Computed values

HfTa$_2$Mo$_2$WC$_6$ in Pm, #6 / SCAN (remark: doubtful: it includes the strain energy of another functional's geometry) / energy of mixing ΔE$_{mix}$ (reference states: HfTa$_2$Mo$_3$C$_6$ and HfTa$_2$W$_3$C$_6$, both in space group Pm): -3.554 meV per atom